double perovskite Ba$_2$InTaO$_6$, F-for-O substitution | r2SCAN with HSE06 band edges (remark: further charges may be stable) | emission width at 300 K (hole capture at charge 0): 0.72 eV
cubic ordered Cd$_{0.25}$Zn$_{0.75}$S (space group No. 215), S vacancy | r2SCAN with HSE06 band edges (remark: further charges may be stable) | emission width at 300 K (hole capture at charge +1): 0.57 eV
trigonal Mg$_4$Sb$_2$O$_9$ (space group No. 165), F-for-O substitution, site 12g at 0.03 0.35 0.91 | r2SCAN with HSE06 band edges | emission width at 300 K (hole capture at charge 0): 0.79 eV
Sc6TeO12 (space group R-3), Mg on Sc's site | r2SCAN with HSE06 band edges (remark: further charges may be stable) | emission width at 300 K (electron capture at charge 0): 0.69 eV
orthorhombic BaCl$_2$·H$_2$O (space group No. 62), K-for-Ba substitution | r2SCAN with HSE06 band edges (remark: further charges may be stable) | emission width at 300 K (electron capture at charge 0): 0.79 eV
LaPdSbO6 (space group P312), Fe on Sb's site | r2SCAN with HSE06 band edges | emission width at 300 K (hole capture at charge -1): 0.42 eV
monoclinic ordered Sc$_{0.25}$Ga$_{0.75}$N (space group No. 8), Ga antisite on the Sc site | DD-RSH-CAM | emission width at 300 K (electron capture at charge +1): 0.55 eV
K3Zn2F7 (space group I4/mmm), Zn vacancy | r2SCAN with HSE06 band edges (remark: further charges may be stable) | emission width at 300 K (electron capture at charge -1): 0.76 eV
orthorhombic ordered Cd$_{0.2}$Zn$_{0.8}$Se$_{0.8}$S$_{0.2}$ (space group No. 44), Zn vacancy, site 4d at 0 0.2 0.02 | r2SCAN with HSE06 band edges (remark: further charges may be stable) | emission width at 300 K (electron capture at charge -1): 0.33 eV
monoclinic BaY$_4$Si$_5$O$_{17}$ (space group No. 11), Y antisite on the Ba site | r2SCAN with HSE06 band edges | emission width at 300 K (hole capture at charge 0): 0.64 eV
stannite Cu$_2$CdSnS$_4$, Sb-for-Sn substitution | r2SCAN with HSE06 band edges | emission width at 300 K (hole capture at charge 0): 0.26 eV
cubic K$_3$Sb (space group No. 225), Sn-for-Sb substitution | r2SCAN+rVV10 with HSE06 band edges | emission width at 300 K (hole capture at charge -1): 0.29 eV
m-ZrO$_2$, interstitial K | r2SCAN with HSE06 band edges (remark: further charges may be stable) | emission width at 300 K (hole capture at charge 0): 0.51 eV
tetragonal PtS (space group No. 84), interstitial Pt | r2SCAN with HSE06 band edges (remark: further charges may be stable) | emission width at 300 K (electron capture at charge +2): 0.18 eV
monoclinic BaZr$_2$F$_{10}$ (space group No. 15), Ta-for-Zr substitution | r2SCAN with HSE06 band edges | emission width at 300 K (hole capture at charge 0): 0.81 eV
orthorhombic Mg$_3$MoN$_4$ (space group No. 31), interstitial Mo | r2SCAN with HSE06 band edges (remark: further charges may be stable) | emission width at 300 K (hole capture at charge +1): 0.42 eV
rhombohedral Li$_2$ScIO$_6$ (space group No. 146), O vacancy, site 9b at 0.05 0.68 0.29 | r2SCAN with HSE06 band edges (remark: further charges may be stable) | emission width at 300 K (electron capture at charge +1): 0.74 eV
weberite-type Ca$_2$Sb$_2$O$_7$, Si-for-Sb substitution, site 4d at 0.25 0.25 0.75 | r2SCAN with HSE06 band edges (remark: further charges may be stable) | emission width at 300 K (electron capture at charge 0): 0.77 eV
Ga4GeSb2Te (space group I-42m), Cr on Ga's site | r2SCAN+rVV10 with HSE06 band edges | emission width at 300 K (electron capture at charge 0): 0.20 eV
orthorhombic K$_2$LiInAs$_2$ (space group No. 64), vanadium-for-Li substitution | r2SCAN+rVV10 with HSE06 band edges | emission width at 300 K (electron capture at charge +2): 0.27 eV
cubic Ba$_2$AlNbO$_6$ (space group No. 225), Tm-for-Ba substitution | r2SCAN with HSE06 band edges (remark: further charges may be stable) | emission width at 300 K (hole capture at charge 0): 0.67 eV
monoclinic NaBS$_2$O$_8$ (space group No. 13), Be-for-B substitution | r2SCAN with HSE06 band edges (remark: further charges may be stable) | emission width at 300 K (electron capture at charge 0): 0.90 eV
hexagonal BaAl(BO$_3$)F$_2$ (space group No. 190), Si-for-B substitution | r2SCAN with HSE06 band edges | emission width at 300 K (hole capture at charge -1): 0.85 eV
clinopyroxene ZnSiO$_3$ (space group No. 15), Si antisite on the Zn site, site 4e at 0 0.77 0.25 | r2SCAN with HSE06 band edges (remark: further charges may be stable) | emission width at 300 K (hole capture at charge +1): 1.02 eV